Computed values

fluorite-type SrCl2 [Fm-3m, no. 225] was studied in DFT-r2SCAN, where its unit-cell volume (12 atoms) equals 342.1 Å³.
Within DFT-PBEsol, CrN [I4/mmm, no. 139] is found to have a unit-cell volume (4 atoms) of 33.76 Å³.
Ruddlesden–Popper Sr3V2O7 [I4/mmm] was studied in r2SCAN+U, where its unit-cell volume (24 atoms) equals 302.4 Å³.
Within DFT-HSE06, La24GaAl7O48 [Cm, no. 8] is found to have a unit-cell volume of 2480 Å³ and a number of formula units Z of 2.
Within r2SCAN+rVV10, Cu15In4CrS20 [I-4, no. 82] is found to have a unit-cell volume of 1488 Å³ and a number of formula units Z of 2.
Within r2SCAN+U, CoAlF6 [P-1] is found to have a unit-cell volume (8 atoms) of 89.60 Å³ and a volume per atom of 11.20 Å³.
Within vdW-DF-C09, Co2InGe2 [P-3m1] is found to have a unit-cell volume (Z = 1) of 76.53 Å³ and a volume per atom of 15.31 Å³.
wadeite-type Rb2TiSi3O9 was studied in DFT-HSE06, where its unit-cell volume equals 415.5 Å³ and its number of atoms in the cell equals 30.
Within SevenNet-l3i5+D3(BJ) (machine-learned potential), Sr3CaCu2Sb2 [P-4m2, no. 115] is found to have a unit-cell volume of 223.3 Å³ and a number of atoms in the cell of 8.
Within rev-vdW-DF2, C6H2B2F2Se4 [P-1, no. 2] is found to have a unit-cell volume of 259.1 Å³, a number of formula units Z of 1 and a volume per atom of 16.19 Å³.
Within DFT-r2SCAN, BiSc4Te3 [R-3m, no. 166] is found to have a unit-cell volume (hexagonal axes) of 622.1 Å³ and a number of atoms in the cell of 24.
Zr2TaGe2 [P4/mbm, no. 127] was studied in SevenNet-0 (machine-learned potential), where its unit-cell volume equals 186.2 Å³ and its number of atoms in the cell equals 10.
CdGeN2 [R3m, no. 160] was studied in DFT-PBEsol, where its unit-cell volume (hexagonal axes) equals 161.7 Å³ and its number of atoms in the cell equals 12.
Within DFT-PBEsol, TaCo2B4 [Immm, no. 71] is found to have a unit-cell volume (Z = 2) of 115.9 Å³ and a volume per atom of 8.279 Å³.
AlPO4 [I-4] was studied in DFT (LDA), where its unit-cell volume (Z = 2) equals 160.8 Å³ and its volume per atom equals 13.40 Å³.
ScInGe [Cmcm] was studied in PET-OMat-S (machine-learned potential), where its unit-cell volume equals 252.7 Å³ and its number of formula units Z equals 4.